AlCu₂InO₄(112̄0) in P3̄m1, #164, 4.7 Å thin film by DFT-PBE → mean distance to the nearest neighbour 1.868 Å, distance between the film's outermost nuclei 3.376 Å, shortest distance between two atoms 1.787 Å
In2O3 in C2/m, (100) surface, 5.8 Å film by DFT-r2SCAN → mean distance to the nearest neighbour 2.090 Å, distance between the film's outermost nuclei 4.276 Å, shortest distance between two atoms 2.039 Å
B1 SrTe, under biaxial strain of +3.6% in the (111) plane, other dimensions fixed by DFT-PBEsol → mean distance to the nearest neighbour 3.383 Å, shortest distance from Sr to its first shell of neighbours 3.383 Å, longest distance from Sr to its first shell of neighbours 3.383 Å
c-BN(110), 15.3 Å thin film by DFT-r2SCAN → mean distance to the nearest neighbour 1.536 Å, distance between the film's outermost nuclei 14.03 Å, shortest distance between two atoms 1.453 Å
rutile VO₂(100) in P4₂/mnm, #136, 11.3 Å thin film by DFT-PBEsol → mean distance to the nearest neighbour 1.846 Å, distance between the film's outermost nuclei 11.06 Å, shortest distance between two atoms 1.742 Å
ScGaN2 in P3m1, +3% biaxial strain in the (0001) plane, other dimensions held by DFT-PBEsol → mean distance to the nearest neighbour 2.018 Å, shortest distance from Ga to its first shell of neighbours 1.966 Å, longest distance from Ga to its first shell of neighbours 2.067 Å